{"formula": "Pt2Cu4Al9", "sg": "P-3m1", "xc": "SevenNet-0 (machine-learned potential)", "unit cell volume (Z = 1) [Å³]": 231.3}
{"formula": "Mn5PtAs2", "sg": "P4/nmm", "xc": "r2SCAN+rVV10", "volume of the conventional unit cell (80 atoms) [Å³]": 1232, "volume per atom [Å³]": 15.40}
{"formula": "MgC2", "sg": "I4/mmm", "xc": "PET-OMAD-S (machine-learned potential)", "unit-cell volume [Å³]": 72.16, "number of formula units Z": 2, "volume per atom [Å³]": 12.03}
{"formula": "SnSi4C5", "sg": "P3m1", "xc": "DFT (PBE)", "cell volume [Å³]": 116.0, "number of formula units Z": 1}
{"formula": "BaMoO3(SeO3)", "sg": "P21/c", "xc": "r2SCAN+rVV10", "cell volume [Å³]": 523.8, "number of formula units Z": 4}
{"formula": "Cu3As", "sg": "Pm-3m", "xc": "r2SCAN meta-GGA", "volume of the conventional unit cell [Å³]": 50.92, "number of formula units Z": 1}
{"formula": "C8H4N2Se2", "sg": "P21/c", "xc": "r2SCAN+D3(BJ)-ATM", "conventional cell volume (Z = 2) [Å³]": 397.9}
{"formula": "ZrNb5CN5", "sg": "P4mm", "xc": "DFT (PBEsol)", "cell volume V (Z = 1) [Å³]": 129.8, "volume per atom [Å³]": 10.82}
{"formula": "BaSnCl4", "sg": "P4/mmm", "xc": "DFT-LDA", "volume of the unit cell (Z = 1) [Å³]": 165.1}
{"formula": "Ca(OH)I", "sg": "P3m1", "xc": "r2SCAN+rVV10", "unit-cell volume (4 atoms) [Å³]": 76.48, "volume per atom [Å³]": 19.12}
{"formula": "BaYTe2F", "sg": "P4/mmm", "xc": "r2SCAN meta-GGA", "cell volume V [Å³]": 159.4, "number of formula units Z": 1}
{"formula": "ScHSSe", "sg": "Cmc21", "xc": "MACE-MPA-0+D3(BJ) (machine-learned potential)", "unit cell volume [Å³]": 327.6, "number of formula units Z": 4}
{"formula": "Au3Ag6In2", "sg": "C2/m", "xc": "MACE-MPA-0 (machine-learned potential)", "volume of the unit cell (22 atoms) [Å³]": 410.3, "volume per atom [Å³]": 18.65}
{"formula": "NaLuSeS", "sg": "P2/m", "xc": "PET-OMAD-S (machine-learned potential)", "volume of the unit cell (Z = 2) [Å³]": 182.3}
{"formula": "Fe6WO12", "sg": "R-3", "xc": "r2SCAN meta-GGA", "unit cell volume (hexagonal axes) [Å³]": 582.0, "number of formula units Z": 3, "volume per atom [Å³]": 10.21}
{"formula": "Ga2CS", "sg": "I-42d", "xc": "r2SCAN meta-GGA", "remark": "doubtful: two programs disagree under PBEsol", "volume of the conventional unit cell [Å³]": 252.4, "number of atoms in the cell": 16, "volume per atom [Å³]": 15.77}
{"formula": "InRuO3", "sg": "P31c", "xc": "r2SCAN+rVV10", "cell volume [Å³]": 231.2, "number of atoms in the cell": 20}
{"formula": "LiBSiO4", "sg": "I-4", "xc": "DFT (PBEsol)", "unit-cell volume [Å³]": 132.5, "number of atoms in the cell": 14}
{"formula": "InAsTe3", "sg": "R3m", "xc": "r2SCAN+rVV10", "volume of the conventional unit cell (hexagonal axes) [Å³]": 490.8, "number of formula units Z": 3}
{"formula": "B1 PbS", "xc": "vdW-DF3-opt2", "conventional cell volume [Å³]": 211.2, "number of formula units Z": 4, "volume per atom [Å³]": 26.40}
{"formula": "defect chalcopyrite ZnAl2Se4", "xc": "PET-OMat-S+D3(BJ) (machine-learned potential)", "unit-cell volume (Z = 2) [Å³]": 329.8, "volume per atom [Å³]": 23.56}
{"formula": "Li2CdGeO4", "sg": "Pmn21", "xc": "r2SCAN meta-GGA", "unit cell volume (Z = 2) [Å³]": 185.6}
{"formula": "K2InCl3", "sg": "Immm", "xc": "N12-SX", "volume of the unit cell [Å³]": 386.7, "number of formula units Z": 2, "volume per atom [Å³]": 32.23}
{"formula": "KScS2", "sg": "C2", "xc": "DFT (PBEsol)", "unit cell volume [Å³]": 550.0, "number of atoms in the cell": 16}
{"formula": "NaLiSb2Se4", "sg": "Cm", "xc": "PET-OMat-S (machine-learned potential)", "cell volume V [Å³]": 419.5, "number of atoms in the cell": 16}
{"formula": "WSi", "sg": "I41/amd", "xc": "DFT (PBE)", "cell volume V (16 atoms) [Å³]": 255.0}
{"formula": "Pt2Co3Si4", "sg": "P3m1", "xc": "mBEEF", "cell volume V (Z = 1) [Å³]": 119.3}
{"formula": "InP", "sg": "I-4m2", "xc": "DFT (PBE)", "conventional cell volume [Å³]": 105.9, "number of formula units Z": 2}
{"formula": "monoclinic Ga2S3", "xc": "rVV10", "unit cell volume [Å³]": 445.6, "number of atoms in the cell": 20}
{"formula": "In3GaAlP5", "sg": "Cm", "xc": "PET-OMat-S+D3(BJ) (machine-learned potential)", "unit-cell volume [Å³]": 464.8, "number of formula units Z": 2}
{"formula": "hcp Y", "sg": "P63/mmc", "xc": "PET-OMat-S (machine-learned potential)", "unit cell volume (2 atoms) [Å³]": 65.70}
{"formula": "Rb2AgVSe4", "sg": "Fddd", "xc": "r2SCAN+rVV10", "unit-cell volume [Å³]": 1934, "number of formula units Z": 8}